Li4Ge5O12 [No. 2] was studied in r2SCAN meta-GGA, where its electron mass 13° off the ab-plane normal equals 0.43 m_0, its effective mass of electrons at an angle of 13° to the crystallographic b axis equals 0.45 m_0 and its electron effective mass in a direction tilted 6 degrees from the a axis equals 0.49 m_0.

Al2Pd8Ti [No. 71] was studied in r2SCAN meta-GGA, where its ρλ figure of merit along the worst transport axis equals 17.7 ×10⁻¹⁶ Ω m².

N on O's site in BaSiO3 [R-3m] (site 9e at 0.5 0 0, in the growth that favours it most) was studied in r2SCAN with HSE06 band edges, where its formation energy with the Fermi level at midgap equals 1.27 eV.

Al16CuLi15O32 [No. 3] was studied in HSE06 hybrid DFT, where its calculated VBM–CBM gap equals 3.96 eV.

CaGeTe2 [No. 6] was studied in r2SCAN+rVV10 and r2SCAN, where its single-crystal elastic constant C46 equals 3.1 GPa.

The (10-10) surface of Ba3N [No. 193] (top layer Ba, then BaN) was studied in r2SCAN+rVV10, where its surface relaxation Δz of the outer Ba atoms (relative to the slab center, outward positive) equals 0.00 angstrom.

Within r2SCAN shifted to the HSE06 gap, Hg2CaK3F9 [No. 164] is found to have a direct absorption onset at α = 1 μm⁻¹ of 4.31 eV, a calculated offset of the absorption onset above the band gap of 0.35 eV, a direct absorption onset at α = 10 μm⁻¹ of 6.05 eV, a direct absorption coefficient at 589 nm of 0.00 per μm and a theoretical maximum power conversion efficiency of a 0.5 μm thick solar cell from direct absorption of 0.0 %.

Within r2SCAN+rVV10 with HSE06 band edges, a rhombohedral CuGaO2(01-12)/tetragonal Sr3SiO5(101) junction is found to have a hole barrier from the film into the substrate of 1.03 eV and an electron barrier from the substrate into the film of -2.14 eV.

Within DFT (PBEsol), magnesium orthogermanate [No. 122] (remark: doubtful) is found to have a mh* (harmonic average over directions) of 3.146 m_0 and a Poisson's ratio (Voigt–Reuss–Hill average) of 0.277.

Within r2SCAN meta-GGA, Au10Pd2La [No. 69] is found to have a La 5d PDOS at EF (states/eV/La atom) of 0.48, a La 4f PDOS at EF (states/eV/La atom) of 0.068, a Pd 4d PDOS at EF (states/eV/Pd atom) of 0.35 and an Au 5d PDOS at EF (states/eV/Au atom) of 0.094.

Within r2SCAN meta-GGA, Zn6Co5Mn [No. 71] is found to have a Mn 3d electron count per atom (filled states) of 5.8, an occupied Mn 3d band center relative to the Fermi level of -2.56 eV, a Co 3d electron count per atom (filled states) of 7.9, an occupied Co 3d band center relative to the Fermi level of -2.51 eV, a Zn 3d electron count per atom (filled states) of 10 and an occupied Zn 3d band center relative to the Fermi level of -7.61 eV.

Al2Mo3 [No. 127] was studied in DFT (PBEsol), where its atomic volume equals 15.0 Å^3/atom.

Within HSE06 hybrid DFT, Ca2ZnAs2 [Pm] is found to have a calculated VBM–CBM gap of 0.59 eV.

Within r2SCAN+rVV10, Na2AsTe3 [No. 14] is found to have a ρ_calc of 4.18 g cm⁻³, an energy above the lowest-energy combination of other phases of 81 meV atom⁻¹ and a cohesive energy of 2.64 eV/atom.

The (0001) surface of HgAs2 [No. 164] (top layer half a plane of Hg, then As) was studied in r2SCAN+rVV10, where its cleavage energy Ecl equals 45.2 meV/Å² and its mean of the two principal surface stresses (tension positive) equals -0.1 N/m.

Rh3MnZr4 [No. 229] (double counting: fixed, bands: r2scan, kelvin: 600) was studied in r2SCAN+DMFT at 600 K with a fixed double counting, paramagnetic, where its DMFT gap in the paramagnetic phase equals 0.0 eV, its DMFT quasiparticle mass enhancement m*/mb equals 1.09, its largest persistent on-site moment along one axis in the paramagnetic DMFT solution equals 0.16 Bohr magnetons and its largest equal-time local moment ⟨m_z²⟩^(1/2) from dynamical mean-field theory (DMFT) equals 1.70 Bohr magnetons.